Computed values

With r²SCAN, we obtain for ScTiIrZn (F-43m) an energy above the convex hull of 72 meV atom⁻¹, an E_coh per atom of 4.98 eV atom⁻¹, a Fermi-level density of states of 0.49 per eV per atom, an unenhanced Sommerfeld coefficient γ of 4.60 mJ/(mol K²), a crystal density of 9.00 g/cm^3 and a DFT+SOC formation energy of -0.654 eV atom⁻¹.

Calculations on CrMnRh2 (P4/mmm) with r²SCAN yield an energy above the convex hull of 0.0 meV atom⁻¹, an E_coh per atom of 4.69 eV atom⁻¹, a Fermi-level density of states of 1.08 per eV per atom, an unenhanced Sommerfeld coefficient γ of 10.16 mJ/(mol K²) and a crystal density of 9.53 g/cm^3.

With r²SCAN, we obtain for SrRh6GeAs3 (P-6m2) an energy above the convex hull of 0.0 meV atom⁻¹, an E_coh per atom of 4.97 eV atom⁻¹, a Fermi-level density of states of 0.44 per eV per atom, an unenhanced Sommerfeld coefficient γ of 11.4 mJ/(mol K²) and a crystal density of 9.59 g/cm^3.

With r²SCAN, we obtain for BaPtCuAl5 (Imm2) an energy above the convex hull of 2 meV atom⁻¹, an E_coh per atom of 4.28 eV atom⁻¹, a Fermi-level density of states of 0.28 per eV per atom, an unenhanced Sommerfeld coefficient γ of 5.20 mJ/(mol K²), a crystal density of 5.71 g/cm^3 and a DFT+SOC formation energy of -0.577 eV atom⁻¹.